{"compound": "Fe5Co4", "space_group": "I4/mmm", "system": "u: 6.2, double counting: fixed, bands: r2scan, kelvin: 600", "method": "r2SCAN+DMFT at 600 K with U = 6.2 eV and a fixed double counting, paramagnetic, with an assumed rate for phonons", "electrical resistivity ρ of the paramagnetic phase at 600 K from DMFT [uOhm cm]": 79, "paramagnetic DMFT Seebeck coefficient at 600 K [uV/K]": -6}
{"compound": "monoclinic CuMn(PO4)2", "space_group": "P21/m", "method": "r2SCAN+U", "distance between the nearest phosphorus and oxygen atoms [angstrom]": 1.52, "distance between the nearest copper and oxygen atoms [angstrom]": 1.82, "distance between the nearest manganese and oxygen atoms [angstrom]": 1.87}